Calculated properties

Calculations on Mn substituting for Mo in Mo3Te4 (space group R-3) (1 in 12) with AM05 (remark: doubtful: it includes the strain energy of another functional's geometry) yield a substitution energy of 0.12 eV.
With r2SCAN, we obtain for trigonal Cs3Na2AgF9 (space group P-3m1, trigonal) a resistivity times mean free path along worst axis of 376 ×10⁻¹⁶ Ω m² and a spin polarisation of current of 100 %.
Calculations on hexagonal ZrFe6Sn6 (space group P6/mmm, hexagonal) with r2SCAN yield a volume of 17.1 Å³/atom.
With r2SCAN, we obtain for trigonal KNaCu2Te2 (space group P-3m1, trigonal) a mean electron effective mass of 0.14 m_e.
Calculations on tetragonal HgMg4S5 (space group I-4, tetragonal) with PET-OMat-S+D3(BJ) (machine-learned potential) yield a bulk modulus of 59 GPa.
With HSE06, we obtain for triclinic C11H11BrS3Si (space group P-1, triclinic) a calculated least direct gap of 3.97 eV and a calculated band gap with spin-orbit coupling of 3.91 eV.
Calculations on SrB4S7 (space group Pmn21) with r2SCAN yield an electron density of states mass of 1.3 m_e, an effective density of conduction states at 300 K of 3.9e+19 per cm³, a distance to the next conduction band of 0.13 eV, a hole mass of 2.2 m_e, a hole density of states mass of 5.4 m_e and an effective density of valence states at 300 K of 3.2e+20 per cm³.
With r2SCAN, we obtain for hexagonal Zr2SiN (space group P63/mmc, hexagonal) a shear modulus of 88 GPa and a Young's modulus of 225 GPa.
With optB88-vdW, we obtain for tetragonal CrV2CN2 (space group I4/mmm, tetragonal) (remark: not the ground state) a net magnetic moment of 0.20 μB/atom.
Calculations on MgCuAs (space group P4/nmm) with r2SCAN yield a calculated band gap of 0.12 eV.
With r2SCAN, we obtain for tetragonal Cu9In2Ge (space group P4/mmm, tetragonal) (+2% biaxial strain parallel to (110)) a lattice constant a of 3.778 Å, a lattice constant c of 11.47 Å, a density of 8.870 g/cm³, a mean distance to the nearest neighbour of 2.608 Å, a shortest distance from In to its first shell of neighbours of 2.624 Å and a longest distance from In to its first shell of neighbours of 2.748 Å.
Calculations on orthorhombic Zn2PtO4 (space group Imma, orthorhombic) with r2SCAN yield an elastic constant (C11) of 229 GPa, an elastic constant (C12) of 111 GPa, an elastic constant (C13) of 134 GPa, an elastic constant (C22) of 331 GPa, an elastic constant (C23) of 142 GPa and an elastic constant (C33) of 219 GPa.
With HSE06 + SOC, we obtain for tetragonal BeZnGe2As4 (space group I-42m, tetragonal) a undoped conductivity over relaxation time (300 K) of 0.00079 ×10¹⁸ per Ω m s, a undoped conductivity over relaxation time (600 K) of 0.090 ×10¹⁸ per Ω m s and a undoped conductivity over relaxation time (900 K) of 0.60 ×10¹⁸ per Ω m s.
Calculations on a Zr-for-Li substitution (Zr_Li) in rhombohedral LN (space group R3c, rhombohedral) with r²SCAN with HSE06 band edges (remark: further charges may be stable) yield a unpaired electrons (charge +3) of 0.00 and a unpaired electrons (charge +2) of 1.
Calculations on the Ta2GaC (0001) (P63/mmc)/Pr2O2S (0001) (P-3m1) interface with r²SCAN+rVV10 (remark: this method failed a lab check: work of separation) yield a work of separation of 1.98 J/m².
Calculations on hexagonal Ba2Au3Zn6 (space group P-62m, hexagonal) with r2SCAN yield a plasma frequency of 4.17 eV, a rms Fermi velocity of 5.57 ×10⁵ m/s, a resistivity times mean free path of 17.6 ×10⁻¹⁶ Ω m², a lowest plasma frequency of 3.68 eV, a highest plasma frequency of 5.02 eV and a resistivity times mean free path along best axis of 12.1 ×10⁻¹⁶ Ω m².
With AM05, we obtain for CsOsF6 (space group R-3m) a volume of 20.0 Å³/atom.
Calculations on triclinic Lu4Zr3O12 (space group P-1, triclinic) with a fit to the RPA's screening (on r²SCAN's bands) yield an inverse range of the screening of 1.45 Å⁻¹.
With r2SCAN, we obtain for orthorhombic La2TiVN5 (space group Cmc21, orthorhombic) an electron density of states mass of 0.86 m_e, an effective density of conduction states at 300 K of 2e+19 per cm³, a distance to the next conduction band of 0.60 eV, a hole mass of 0.95 m_e, a hole density of states mass of 0.91 m_e and an effective density of valence states at 300 K of 2.2e+19 per cm³.
Calculations on monoclinic Rb4AuI2Cl (space group P2/m, monoclinic) with r2SCAN yield a mean electronic relative permittivity of 2.779 and a long-wavelength refractive index (mean over directions) of 1.667.
Calculations on amorphous Hf46Al25Zr17Si12 oxide with r²SCAN with HSE06's shift (remark: a learned potential made the glass) yield a calculated Tauc gap of 5.467 eV and a refractive index at 633 nm of 1.981.
Calculations on triclinic C12H16N2O12 (space group P-1, triclinic) with HSE06 yield a calculated band gap of 4.45 eV.
Calculations on Be2(BO3)(NO3) (space group Pma2) with r2SCAN yield a density of 2.14 g/cm³, an energy above competing phases of -42 meV/atom and a cohesive energy of 5.51 eV/atom.
Calculations on orthorhombic Y12FeCo4Pb (space group Immm, orthorhombic) with r2SCAN yield a bulk modulus of 55 GPa.